Simulation summary

| compound | symmetry | system | theory | remark | result |
|---|---|---|---|---|---|
| trigonal Y2CN2O2 | P-3m1 | -3% equibiaxial strain in (0001) | PBEsol | - | calculated electronic band gap 4.12 eV |
| zincblende ZnSe | - | beryllium hopping between interstitial positions, q=+2 | CCSD(T) embedded in RPA+ | this method missed its lab check | three-dimensional diffusion barrier 1.09 eV |
| Na3PuCl8 | P2 | - | r²SCAN+U | - | magnetization M 0.00 μB/atom |
| triclinic C32H26CrN6S8 | P-1 | - | r²SCAN+rVV10 | - | enthalpy of formation -0.01 eV per atom |
| hexagonal LiPd6Pb | P6_3/mmc | - | r2SCAN | - | enthalpy of formation -0.24 eV per atom |
| orthorhombic Cs3CoO3 | Cmcm | - | r²SCAN+U+rVV10 | - | magnetization M 0.00 μB/atom |
| orthorhombic ordered Sr0.5Ca0.5Al | Cmcm | - | r2SCAN | - | average volume of strontium atoms by Bader partitioning 30.9 Å^3; average volume of calcium atoms by Bader partitioning 38.2 Å^3; average volume of aluminum atoms by Bader partitioning 35.0 Å^3 |
| tetragonal Mo4Cr5 | I4/mmm | - | LDA | - | D(E) averaged from about 0.2 eV below to about 0.2 eV above E_F 0.731 states/eV per atom |
| orthorhombic KP4N7 | Pnma | - | r2SCAN | - | calculated electronic band gap 4.48 eV |
| monoclinic Na2CuAl3Se6 | C2/c | - | r2SCAN | - | magnetization M 0.00 μB/atom |
| orthorhombic CaAuAl | Pnma | - | r2SCAN | - | stiffness matrix element C11 121 GPa; stiffness matrix element C12 37.1 GPa; stiffness matrix element C13 58.4 GPa; stiffness matrix element C22 133 GPa; stiffness matrix element C23 62.9 GPa; stiffness matrix element C33 100 GPa |
| cubic Bi2Ir2O7 | Fd-3m | - | r2SCAN | - | absorption cross section per unit volume of a small sphere in water from 400 to 700 nm 6.0 μm²/μm³; absorption cross section per unit volume of a small sphere in water from 700 to 1350 nm 18 μm²/μm³ |
| cubic PdNi4In | F-43m | gallium substituting for indium, sublattice concentration 1/4 | HSE06 | doubtful: it includes the strain energy of another functional's geometry | substitutional energy 0.21 eV |
| orthorhombic Li4SiSe4 | Cmcm | - | r²SCAN shifted to the HSE06 gap | - | index of refraction for a-polarized light (589 nm) 2.26; n_b(589 nm) 2.21; refractive index n in the crystallographic c direction at λ = 589 nm 2.24 |
| triclinic Cu4P3Se4 | P-1 | - | GW (G0W0 from r²SCAN) | - | VBM quasiparticle weight Z 0.73; renormalisation factor Z at the conduction-band minimum 0.76 |
| amorphous Y0.6Nb0.4O1.9 on GaAs | - | - | r²SCAN with hybrid band edges | a learned potential made the glass; this method failed its lab check | electron injection barrier 1.422 eV; hole injection barrier 3.033 eV |